Computed values

trigonal V2Mo [P-3m1, no. 164] / DFT (r2SCAN) / magnetic moment: 0.00 μB per formula unit
monoclinic SrGe7N10 [Pc, no. 7] / DFT (PBEsol) / magnetic moment: 0.00 μB per formula unit
monoclinic Rb4BaSrTh2O8 [C2/m, no. 12] / DFT (r2SCAN) / magnetic moment: 0.00 μB per formula unit
monoclinic aluminium telluride [Cc, no. 9] / r²SCAN+rVV10 / magnetic moment: 0.00 μB per formula unit
tetragonal BaSrS4 [P4/nbm, no. 125] / DFT (r2SCAN) / magnetic moment: 0.00 μB per formula unit
RuMn3Se8 [R-3] / DFT (PBE) (remark: another spin order may be lower) / magnetic moment: 3.11 μB per formula unit
cubic MnFeCo2 [Fm-3m, no. 225] / DFT (r2SCAN) / magnetic moment: 9.09 μB per formula unit
zircon thorium germanate / DFT (PBE) / magnetic moment: 0.00 μB per formula unit
rhombohedral Ba3GaSnH5 [R3m, no. 160] / DFT (r2SCAN) / magnetic moment: 0.00 μB per formula unit
BaO [I4/m] / DFT (r2SCAN) / magnetic moment: 0.00 μB per formula unit
tetragonal cobalt monosulfide [P4/nmm, no. 129] / DFT (LDA) / magnetic moment: 0.00 μB per formula unit
tetragonal rubidium hexafluoroniobate [P42/mcm, no. 132] / DFT (r2SCAN) / magnetic moment: 0.00 μB per formula unit
trigonal Hf14Zr2C9 [P3m1, no. 156] / DFT (PBEsol) / magnetic moment: 0.00 μB per formula unit
monoclinic FeCo3Rh4Si4 [Pm, no. 6] / DFT (PBEsol) (remark: the magnetic order is undecided) / magnetic moment: 0.00 μB per formula unit
In2TeSe2 [R3m] / DFT (r2SCAN) / magnetic moment: 0.00 μB per formula unit
monoclinic Cd2MnI5Cl [Cm, no. 8] / MVS (remark: another spin order may be lower) / magnetic moment: 5.00 μB per formula unit
orthorhombic La6Fe2Cu [Immm, no. 71] / DFT (r2SCAN) / magnetic moment: 0.26 μB per formula unit
orthorhombic manganese(II) tungstate [Cmcm, no. 63] / r²SCAN+U / magnetic moment: 0.00 μB per formula unit
monoclinic Cs2NiF5 [C2/m, no. 12] / DFT (r2SCAN) / magnetic moment: 0.00 μB per formula unit
monoclinic ScCo3Ge2 [C2/m, no. 12] / DFT (r2SCAN) / magnetic moment: 0.00 μB per formula unit
monoclinic Ba3In2(PO4)4 [P21/c, no. 14] / hybrid DFT (HSE06) / magnetic moment: 0.00 μB per formula unit
orthorhombic lithium gallium sulfide / hybrid DFT (HSE06) / magnetic moment: 0.00 μB per formula unit
monoclinic CaRu2O5 [C2/c, no. 15] / DFT (r2SCAN) / magnetic moment: 0.00 μB per formula unit
LaMg5Ir2 [Immm] / DFT (r2SCAN) / magnetic moment: 0.00 μB per formula unit
cubic DyRhTe [F-43m, no. 216] / DFT (PBE) (remark: 4f moments left out) / magnetic moment: 0.00 μB per formula unit
trigonal BC4N [P3m1, no. 156] / hybrid DFT (HSE06) / magnetic moment: 0.00 μB per formula unit
hexagonal K7AsTe2 [P63/mmc, no. 194] / DFT (PBE) / magnetic moment: 0.00 μB per formula unit
tetragonal Ba2GdB16C2 [P4/mmm, no. 123] / PBE+U (remark: another spin order may be lower) / magnetic moment: 7.27 μB per formula unit
tetragonal BaAuSn3 [I4mm, no. 107] / DFT (r2SCAN) / magnetic moment: 0.00 μB per formula unit
orthorhombic TaNiGe [Pnma, no. 62] / DFT (PBEsol) / magnetic moment: 0.00 μB per formula unit
CrFe5Al4 [P4/mmm] / DFT (r2SCAN) / magnetic moment: 0.00 μB per formula unit
orthorhombic MnPd2PtO6 [Cmmm, no. 65] / hybrid DFT (HSE06) (remark: another spin order may be lower) / magnetic moment: 5.0 μB per formula unit